Calculated properties

TiCu2Ir in Fm-3m | r²SCAN-L | unit cell volume: 215.0 Å³ | number of formula units Z: 4
Bi8Te3 in R-3m | PET-OMAD-S (machine-learned potential) | unit cell volume (hexagonal axes, Z = 3): 1122 Å³ | volume per atom: 33.99 Å³
In₂S₂Se in Imm2 | PBEsol | volume of the conventional unit cell: 266.1 Å³ | number of formula units Z: 2
Ba₂Sr₃Pt in C2/m | HISS | unit-cell volume: 623.7 Å³ | number of formula units Z: 2
Sr₃GaPO₃ in P6₃/mmc | r²SCAN+D4 | conventional cell volume: 350.0 Å³ | number of formula units Z: 2
NaCl-type NaBr | r²SCAN+rVV10 | volume of the unit cell (8 atoms): 205.4 Å³
Nb₂Pb in I4/mmm | SevenNet-0 (machine-learned potential) | unit-cell volume: 122.0 Å³ | number of formula units Z: 2
PbV₂O₆ in C2/m | r²SCAN | cell volume: 274.5 Å³ | number of atoms in the cell: 18
Ca₂PtCu₃ in R3̄m | PBEsol | cell volume V (hexagonal axes): 302.5 Å³ | number of formula units Z: 3
HfHgTe₂ in R3̄m | PBEsol | cell volume (hexagonal axes, Z = 3): 403.1 Å³
Rb₂AlPu₃O₁₂ in C2/m | r²SCAN+U | cell volume: 592.2 Å³ | number of formula units Z: 2
HfIrGa₂ in Cmcm | r²SCAN | unit cell volume: 262.1 Å³ | number of atoms in the cell: 16